{"compound": "Co2NiRhAg4Cu8", "space_group": "P4mm", "method": "PET-OMat-S (machine-learned potential)", "volume of the conventional unit cell [Å³]": 213.3, "number of atoms in the cell": 16, "volume per atom [Å³]": 13.33}
{"compound": "RbLiBr2", "space_group": "R-3m", "method": "PET-OMat-S (machine-learned potential)", "volume of the conventional unit cell (hexagonal axes) [Å³]": 369.7, "number of formula units Z": 3, "volume per atom [Å³]": 30.80}
{"compound": "ordered CsBaAs0.5Sb0.5", "space_group": "P4mm", "method": "r2SCAN+D4", "volume of the conventional unit cell (6 atoms) [Å³]": 293.3}
{"compound": "C15 LuAl2", "method": "PET-MAD-S 1.6 (machine-learned potential)", "volume of the conventional unit cell [Å³]": 459.9, "number of formula units Z": 8, "volume per atom [Å³]": 19.16}
{"compound": "Sc6Ir3CuAg2", "space_group": "Immm", "method": "HSE", "volume of the conventional unit cell [Å³]": 422.8, "number of atoms in the cell": 24, "volume per atom [Å³]": 17.62}
{"compound": "Hf2AlGe2", "space_group": "C2/m", "method": "SOGGA", "volume of the conventional unit cell (10 atoms) [Å³]": 172.3}
{"compound": "HfZrSi2C4", "space_group": "P3m1", "method": "r²SCAN", "volume of the conventional unit cell (8 atoms) [Å³]": 105.7}
{"compound": "SrPbSn2O6", "space_group": "I-42m", "method": "r²SCAN", "volume of the conventional unit cell (20 atoms) [Å³]": 268.4, "volume per atom [Å³]": 13.42}